Calculated properties

Calculations on Co4CeB in P6/mmm with r2SCAN + SOC yield a spin magnetisation of 0.52 T. When it is measured, the saturation moment per atom is 0.183 μB (Co4CeB type, 4.2 K). With r2SCAN + SOC, we obtain for Cu2Sb-type AlMnGe a spin magnetisation of 0.62 T. Experiment gives it a saturation magnetisation of 0.36 T. Calculations on RbK2GdV2O8 in P-3m1 with r2SCAN + SOC yield a spin magnetisation of 0.34 T. Calculations on CrAg2BaS4 in I222 with r2SCAN + SOC yield a spin magnetisation of 0.12 T. Calculations on MoTi3 in Fm-3m with r2SCAN + SOC yield a spin magnetisation of 0.47 T. Calculations on Cu2GaF6 in Pnnm with r2SCAN + SOC yield a spin magnetisation of 0.10 T. Calculations on MnAgTe4 in C2/m with r2SCAN + SOC yield a spin magnetisation of 0.26 T. With r2SCAN + SOC, we obtain for NiMnSrP2 in I-4m2 a spin magnetisation of 0.39 T.